With PET-OMat-S (machine-learned potential), we obtain for C2SiSn (space group R3m) a volume of the unit cell (hexagonal axes) of 160.4 Å³ and a number of atoms in the cell of 12.
Calculations on AuTi3 (space group P4/mmm) with EAM (force field) (remark: doubtful: it relaxed to a cell whose proportions differ from the given one's by over 8%) yield a unit cell volume (4 atoms) of 71.95 Å³.
With PET-OMat-S (machine-learned potential), we obtain for Ge2Pd3PtSi2 (space group P4mm) a unit cell volume of 123.0 Å³ and a number of atoms in the cell of 8.
Calculations on Al3GaSb4 (space group Cc) with DFT-PBEsol yield a conventional cell volume of 933.2 Å³ and a number of formula units Z of 4.
With DFT-r2SCAN, we obtain for As2O16Rb4U3 (space group P2_1/m) a cell volume (Z = 2) of 869.5 Å³.
With PET-OMAD-S (machine-learned potential), we obtain for B4PAs2Sb (space group Pmm2) a volume of the conventional unit cell of 112.0 Å³ and a number of atoms in the cell of 8.
Calculations on GaInNa2Te4 (space group Fmm2) with SevenNet-l3i5 (machine-learned potential) yield a unit cell volume of 1212 Å³ and a number of formula units Z of 4.
Calculations on Cl12Cs3Pb2Rb5 (space group R32) with DFT-PBE yield a volume of the conventional unit cell (hexagonal axes) of 2472 Å³ and a number of formula units Z of 3.
Calculations on AcS3Sb (space group P2_12_12_1) with r2SCAN+rVV10 yield a unit cell volume (Z = 4) of 505.4 Å³ and a volume per atom of 25.27 Å³.
With DFT-r2SCAN, we obtain for BaSr3H4As4 (space group Imm2) a unit-cell volume of 593.0 Å³ and a number of atoms in the cell of 24.
Calculations on AsW (space group P6_3mc) with PET-OMat-S (machine-learned potential) yield a unit cell volume (Z = 2) of 70.63 Å³.
Calculations on Br3In (space group C2/m) with vdW-DF-cx yield a unit cell volume (Z = 4) of 502.6 Å³.